- Cl6Mg2Zn in No. 162: DFT (r2SCAN) total spin moment 0.00 μB per formula unit
- NbO8Ti3 in No. 115: SCAN (remark: another spin order may be lower) total spin moment 0.98 μB per formula unit